Computed values

| formula | symmetry | case | theory | remark | EB of the lowest-lying direct exciton [eV] | index of refraction at 589 nm (excitons included) |
|---|---|---|---|---|---|---|
| ThNF | R-3m | +0.75% biaxial strain in the (0001) plane | HSE06+BSE | doubtful | 0.527 | 2.349 |
| NaAg3Cl3Br | P4/mmm | - | HSE06+BSE | - | 0.508 | 2.144 |